Computed values

Compound	Space group	Theory	Birefringence magnitude	Refractive index (RI)
ZnCu$_2$SiTeS$_3$	P1	r2SCAN, of the electrons alone, at long wavelengths	0.064	2.791
Al$_5$Sc$_3$O$_{12}$	Ia$\bar{3}$d	HSE06+D3, of the electrons alone, at long wavelengths	0.000	1.873